Calculated properties

At the r2SCAN shifted to the HSE06 gap level, bismuth scandate in #161 shows a photon energy at which the direct absorption coefficient reaches 1 μm⁻¹ of 4.36 eV, a calculated absorption onset relative to the band gap of 0.07 eV, a photon energy at which the direct absorption coefficient reaches 10 μm⁻¹ of 4.48 eV, a 589 nm absorption coefficient due to k-conserving transitions of 0.00 per μm and a maximum theoretical PV efficiency for a 0.5-micrometer-thick absorber (direct absorption only) of 0.0 %.
At the r²SCAN level, Pt3Sn4 in #166 shows a real part ε_1 of the complex permittivity for 633 nm light of -3.2 and an imaginary part of the relative permittivity at 633 nm of 18.